Cr1 Cs2 H6 Rb1 (Fm-3m) by DFT-r2SCAN => heat of formation -0.30 eV atom⁻¹
Sr3Ge2O7 (I4/mmm) by DFT-r2SCAN => average ħω_LO 71 meV
Al1 B6 Ta2 (P6/mmm) by DFT-r2SCAN => interband contribution to ε2 at 3 eV 16, interband contribution to ε2 at 5 eV 8.4
Sn(Se1−xOx)2 (x = 0.076) (P-3m1), statistically disordered mixed crystal by DFT-HSE06 => computed band gap in the presence of spin-orbit coupling 1.35 eV, lowest direct bandgap Eg^dir at the computed k-points 2.02 eV, computed bandgap bowing coefficient b 5.25 eV, SOC-corrected bandgap bowing parameter 4.75 eV
C12H17ClFNO (P21) by r2SCAN+rVV10 => ΔE_hull 151 meV/atom, cohesion energy 4.59 eV atom⁻¹, mass density 1.42 g/cm^3
Au1 Nb2 Pt1 (Cmmm) by MACE-MPA-0 (machine-learned potential) => lowest ω_opt(Γ) (< 0 if imaginary) 79.82 cm⁻¹
Ag1 Ga4 Pd1 Y2 (Amm2) by DFT-r2SCAN (remark: metallic, and in good metals electrons carry most of the heat) => K/μ 1.69, compressional wave velocity 4.84 km/s, transverse acoustic velocity 2.78 km/s, average sound velocity 3.09 km/s, Debye temperature 346 K, κL,min 0.82 W m-1 K-1
B2 Co3 Ho1 (P6/mmm) by DFT-r2SCAN => L* 77, a* 1, CIELAB b* 4, CIELAB chroma 4
Mn4Nb2O9 (P-3c1) by r2SCAN+U => magnetic moment per atom 0.00 μB per atom
Ca2TaN3 (C2/c) by r2SCAN+D3(BJ)-ATM (remark: without LO-TO splitting) => top zone-centre optical mode 781 cm⁻¹
Co1 Ni1 O6 Pu1 (P-31c) by r2SCAN+U shifted to the HSE06 gap => long-wavelength limit of the optical refractive index n∞ 2.65, electronic part of the relative permittivity (εel) 7.05, n at 589 nm 2.97, long-wavelength birefringence 0.268, optical anisotropy Δn (589 nm) 0.276, threshold energy for direct absorption of 1 per micrometer 2.27 eV
Ge3 Hf1 Pd3 Sc2(1 1 0) (Amm2), 7.3 Å slab by DFT-HSE06 => electronic density of states near the Fermi level (within about 0.2 eV) 0.396 states/eV per atom
Bi1 La2 Te2 Y1 (C2) by DFT-PBEsol => bulk modulus B 61 GPa
I8 In3 Na1 (C2/m) by r2SCAN+rVV10 => Vzz(Na) -0.27 ×10²¹ V/m², (Vxx − Vyy)/Vzz at the Na site 0.45, absolute value of eQV_zz/h at the sodium nucleus 0.678 MHz, highest Na NQR frequency 0.350 MHz
Hf1 S6 Zr2 (C2/m) by DFT-r2SCAN => V/N 23.0 A^3/atom
In2 Sc1 Sr1 (P4/mmm) by DFT-r2SCAN => Sc 3d projected DOS at the Fermi level (states/eV per Sc atom) 0.49, Sr 4d projected DOS at the Fermi level (states/eV per Sr atom) 0.32, In 5s projected DOS at the Fermi level (states/eV per In atom) 0.038, In 5p projected DOS at the Fermi level (states/eV per In atom) 0.28
Au3 Sb1 (Pmmn) by DFT-r2SCAN => density of states at the Fermi energy including spin-orbit interaction 0.38 per eV per atom
Cd4TeSe3 (P-43m), Se on Cd's site by DFT-HSE06 => ZPL energy for electron capture by the +1 charge state 1.09 eV, reorganization energy for electron capture by the q = +1 defect 0.60 eV, average phonon energy ⟨ħω⟩ for electron trapping at a defect of charge +1 18 meV, lower bound on the Huang–Rhys factor S for electron capture in charge state +1 33.6, classical nonradiative multiphonon (NMP) barrier for electron capture in charge state +1 0.10 eV, Eem (radiative e⁻ capture, initial charge +1) 0.49 eV
Ca1 O3 Pt1 (R-3) by r2SCAN shifted to the HSE06 gap => long-wavelength limit of the optical refractive index n∞ 2.24, electronic part of the relative permittivity (εel) 5.01, n at 589 nm 2.33, long-wavelength birefringence 0.177, optical anisotropy Δn (589 nm) 0.206, Abbe coefficient 18
Ag2 Te3 (R-3m) by r2SCAN+rVV10 => mass density 7.82 g/cm^3
Mg3 Se5 Zn2 (I-4m2), uniaxial strain ∥ [110]: +1% by MACE-MPA-0 (machine-learned potential) => strain energy per atom 0.265 meV/atom, axial stress under uniaxial loading (tensile positive) 0.336 GPa
Ir3 Pd1 Sc4 (P4/mmm) by DFT-r2SCAN => V/N 16.9 A^3/atom
Al4 Ru5 Sn1 (P4/mmm) by DFT-r2SCAN => 5p orbital population per Sn atom (occupied states) 2.5, mean energy of the filled tin 5p states measured from the Fermi level -4.63 eV
Ba(ClO4)2·3H2O (P63/m), p-type conduction by HSE06+SOC (remark: The holes are so heavy that they may hop rather than move in bands, which the calculation assumes) => peak τ-scaled power factor σS²/τ at 300 K 11 ×10¹⁰ W/(m K² s)